Simulation summary

Task: estimate the DFT-r2SCAN result for ordered Mg0.75Cd0.25S (#215).
Answer: ⟨V_Bader⟩(Mg) 6.4 Å^3, ⟨V_Bader⟩(Cd) 20.5 Å^3 and ⟨V_Bader⟩(S) 36.7 Å^3

Task: estimate the DFT-r2SCAN result for Pa3LiNa4S8 (#166).
Answer: ⟨V_Bader⟩(Na) 9.3 Å^3, ⟨V_Bader⟩(Li) 4.1 Å^3, ⟨V_Bader⟩(Pa) 20.3 Å^3 and ⟨V_Bader⟩(S) 32.9 Å^3

Q: What does DFT-r2SCAN give for EuLi2GeSe2S2 (#5)?
A: The ⟨V_Bader⟩(Li) is 3.9 Å^3, the ⟨V_Bader⟩(Eu) is 21.4 Å^3, the ⟨V_Bader⟩(Ge) is 13.4 Å^3, the ⟨V_Bader⟩(Se) is 35.4 Å^3 and the ⟨V_Bader⟩(S) is 32.1 Å^3.

Task: estimate the DFT-r2SCAN result for In2Co2Y5 (#2).
Answer: ⟨V_Bader⟩(Y) 18.5 Å^3, ⟨V_Bader⟩(Co) 27.7 Å^3 and ⟨V_Bader⟩(In) 38.8 Å^3

Task: estimate the DFT-r2SCAN result for Ti2CoAg2S6 (#12).
Answer: ⟨V_Bader⟩(Ag) 25.4 Å^3, ⟨V_Bader⟩(Co) 9.2 Å^3, ⟨V_Bader⟩(Ti) 9.1 Å^3 and ⟨V_Bader⟩(S) 23.6 Å^3

Q: What does DFT-r2SCAN give for Al2Cu3NiZr2 (#156)?
A: The ⟨V_Bader⟩(Zr) is 14.2 Å^3, the ⟨V_Bader⟩(Ni) is 18.9 Å^3, the ⟨V_Bader⟩(Cu) is 17.9 Å^3 and the ⟨V_Bader⟩(Al) is 9.8 Å^3.

Q: What does DFT-r2SCAN give for Zn6La (#62)?
A: The ⟨V_Bader⟩(La) is 21.9 Å^3 and the ⟨V_Bader⟩(Zn) is 16.5 Å^3.

Task: estimate the r2SCAN+rVV10 result for NO2OsF6 (#65).
Answer: ⟨V_Bader⟩(Os) 10.3 Å^3, ⟨V_Bader⟩(N) 6.1 Å^3, ⟨V_Bader⟩(O) 12.5 Å^3 and ⟨V_Bader⟩(F) 14.1 Å^3

Task: estimate the r2SCAN+rVV10 result for CaSb4Te7 (#164).
Answer: ⟨V_Bader⟩(Ca) 14.6 Å^3, ⟨V_Bader⟩(Sb) 25.8 Å^3 and ⟨V_Bader⟩(Te) 39.5 Å^3

Q: What does DFT-r2SCAN give for Nb3Ta2Ti2 (#12)?
A: The ⟨V_Bader⟩(Ti) is 12.3 Å^3, the ⟨V_Bader⟩(Ta) is 20.4 Å^3 and the ⟨V_Bader⟩(Nb) is 19.6 Å^3.

Q: What does DFT-r2SCAN give for Ir3NbLa2Ge4 (#115)?
A: The ⟨V_Bader⟩(La) is 20.7 Å^3, the ⟨V_Bader⟩(Nb) is 16.3 Å^3, the ⟨V_Bader⟩(Ir) is 23.4 Å^3 and the ⟨V_Bader⟩(Ge) is 16.5 Å^3.

Task: estimate the DFT-r2SCAN result for Sn3Ni5 (#15).
Answer: ⟨V_Bader⟩(Ni) 12.4 Å^3 and ⟨V_Bader⟩(Sn) 17.4 Å^3

Q: What does r2SCAN+rVV10 give for Bi3CmS6 (#11)?
A: The ⟨V_Bader⟩(Bi) is 22.7 Å^3, the average QTAIM atomic volume of Cm is 19.2 Å^3 and the ⟨V_Bader⟩(S) is 27.7 Å^3.

Task: estimate the r2SCAN+rVV10 result for TlK2GeBr5 (#36).
Answer: ⟨V_Bader⟩(K) 22.5 Å^3, ⟨V_Bader⟩(Tl) 33.4 Å^3, ⟨V_Bader⟩(Ge) 18.6 Å^3 and ⟨V_Bader⟩(Br) 38.7 Å^3

Task: estimate the r2SCAN+rVV10 result for LaBaSb2Te6 (#14).
Answer: ⟨V_Bader⟩(Ba) 28.6 Å^3, ⟨V_Bader⟩(La) 22.8 Å^3, ⟨V_Bader⟩(Sb) 26.5 Å^3 and ⟨V_Bader⟩(Te) 39.0 Å^3

Task: estimate the DFT-r2SCAN result for YMgZn10 (Pmmm).
Answer: ⟨V_Bader⟩(Y) 16.4 Å^3, ⟨V_Bader⟩(Mg) 7.6 Å^3 and ⟨V_Bader⟩(Zn) 17.1 Å^3